CsPO2F2 (Pnma)
functional: r²SCAN
min. mode Gruneisen parameter at Γ (wavenumbers over 50 cm⁻¹): -0.02
mode Grüneisen parameter of the highest-frequency zone-center phonon: 0.09
slope of wavenumber versus pressure for the highest mode at the Brillouin zone centre: 7.32 cm⁻¹ per GPa
highest zone-centre vibrational wavenumber excluding the longitudinal-optical (LO) shift: 1321 1/cm
pressure coefficient of the highest-frequency Raman-active mode: 7.32 cm⁻¹ per GPa
bulk modulus under hydrostatic pressure: 16 GPa